Simulation summary

TaIr3(110) (Pm-3m)/AlGaAs2(100) (P-4m2) [zincblende (110)]
functional: r2SCAN+rVV10
shortest nearest-neighbor distance across the interface: 2.31 angstrom
interface dipole: -0.0340 eV

V(110) (Im-3m)/GaN(10-10) (P63mc)
functional: r2SCAN+rVV10
shortest nearest-neighbor distance across the interface: 1.91 angstrom
interface dipole: 0.879 eV